IrTi5 (Cmmm)
functional: r2SCAN meta-GGA
electronic DOS in a window of about ±0.2 eV centered on the Fermi energy: 1.230 states/eV per atom
unscreened plasma energy averaged over polarisation directions: 3.588 eV
orientationally averaged ρλ figure of merit: 10.42 10⁻¹⁶ Ω m²

D03 LaMg3
functional: HSE06 hybrid DFT
electronic DOS in a window of about ±0.2 eV centered on the Fermi energy: 0.402 states/eV per atom
average band velocity magnitude at EF: 6.956 10⁵ m/s

LuGa2Al2 (I4/mmm), -1% biaxial strain in the (001) plane
functional: r²SCAN-L
remark: doubtful
electronic DOS in a window of about ±0.2 eV centered on the Fermi energy: 0.359 states/eV per atom

Rh2BaGeP, film with its surfaces parallel to the (100) planes, roughly 8 angstroms thick
functional: HISS
electronic DOS in a window of about ±0.2 eV centered on the Fermi energy: 0.333 states/eV per atom

Zn6Nb2Ti(10-10) surface (P6/mmm), 12.6 Å thick
functional: GGA-PBEsol
electronic DOS in a window of about ±0.2 eV centered on the Fermi energy: 0.776 states/eV per atom

fcc Ir (Fm-3m), +3% biaxial strain in the (110) plane
functional: rMS-RPBEl
electronic DOS in a window of about ±0.2 eV centered on the Fermi energy: 0.957 states/eV per atom
average band velocity magnitude at EF: 7.498 10⁵ m/s
strain energy per atom: 61.72 meV per atom
mean in-plane stress (negative in compression): 22.27 GPa

NiB (Cmcm)
functional: HSE06 hybrid DFT
electronic DOS in a window of about ±0.2 eV centered on the Fermi energy: 0.190 states/eV per atom
average band velocity magnitude at EF: 6.809 10⁵ m/s

ScPdAg (Cmcm), on the lattice of ScPdZn
functional: r2SCAN meta-GGA
electronic DOS in a window of about ±0.2 eV centered on the Fermi energy: 0.545 states/eV per atom
unscreened plasma energy averaged over polarisation directions: 4.834 eV
orientationally averaged ρλ figure of merit: 12.18 10⁻¹⁶ Ω m²